When a $\mathrm{Te_{Zn}}$ center in Zn$_5$TeSe$_4$ [I$\bar{4}$m2] (atomic position 4e: 0, 0, 0.19) is calculated with r2SCAN with HSE06 band edges (remark: further charges may be stable), the unpaired electrons (charge +2) is 0.00, the unpaired electrons (charge +1) is 1, the unpaired electrons (charge 0) is 0.00 and the unpaired electrons (charge -2) is 0.00.